Computed values

When F on O's site next to Y on Hf's site in HfSiO4 (space group I41/amd) is calculated with PBE0, the binding energy Eb (energy released on pairing) for F_O^+1 + Y_Hf^0 -> (F_O–Y_Hf)^+1 is 0.33 eV and the binding energy Eb (energy released on pairing) for F_O^+1 + Y_Hf^-1 -> (F_O–Y_Hf)^0 is 0.62 eV.
We ran r²SCAN on substitutional Mn on the Ga site next to substitutional S on the N site in wurtzite gallium(III) nitride (space group P63mc, no. 186) and found that its binding energy Eb (energy released on pairing) for Mn_Ga^+1 + S_N^+1 -> (Mn_Ga–S_N)^+2 is -0.22 eV, its binding energy Eb (energy released on pairing) for Mn_Ga^0 + S_N^+1 -> (Mn_Ga–S_N)^+1 is 0.35 eV and its binding energy Eb (energy released on pairing) for Mn_Ga^-1 + S_N^+1 -> (Mn_Ga–S_N)^0 is 0.74 eV.